Calculated properties

When a N dopant on an O site (N$_\text{O}$) in KBaYSi$_2$O$_7$ (space group No. 14) (Wyckoff position 4e at (0.18, 0.7, 0.76)) is calculated with r2SCAN with HSE06 band edges (remark: further charges may be stable), the E$_{ZPL}$ (electron capture, initial charge 0) is 3.80 eV, the Franck-Condon shift d$_{FC}$ for capture of an electron by a center of charge 0 is 1.34 eV, the mean phonon energy ħω for electron capture at q = 0 is 80 meV, the lower bound on the HR factor for electron capture at charge 0 is 16.6 and the emission peak energy for radiative electron capture in charge state 0 is 2.46 eV.